Calculated properties

trigonal GeO2(10-11)/scheelite ZrGeO4(001) junction
functional: r2SCAN+rVV10
shortest nearest-neighbor distance across the interface: 1.83 Å

Cmcm ZrSi(010) on I4/mmm Na3PaF8(001)
functional: r2SCAN+rVV10
shortest nearest-neighbor distance across the interface: 3.19 Å
interface dipole (ID): 0.90 eV

cubic YB12(111)/cubic Mg2Ge(111) junction
functional: r2SCAN+rVV10
shortest nearest-neighbor distance across the interface: 2.23 Å

P42/mnm V8N(100) on R-3c LaAlO3(11-20)
functional: r2SCAN+rVV10
shortest nearest-neighbor distance across the interface: 1.97 Å
interface dipole (ID): 1.52 eV

trigonal AlPO4(10-10)/rhombohedral ZnPtF6(01-12) junction
functional: r2SCAN+rVV10
shortest nearest-neighbor distance across the interface: 1.76 Å

Pm-3m ScAl3(111) on R-3m GeSb2Te4(0001)
functional: r2SCAN+rVV10
shortest nearest-neighbor distance across the interface: 2.84 Å

tetragonal CdSiAs2(110)/tetragonal Pb2ZrTiO6(100) [perovskite (110)] junction
functional: r2SCAN+rVV10
shortest nearest-neighbor distance across the interface: 1.63 Å

tetragonal CoPt(001)/rhombohedral Ca2AsI(10-11) junction
functional: r2SCAN+rVV10
shortest nearest-neighbor distance across the interface: 2.46 Å
interface dipole (ID): 2.20 eV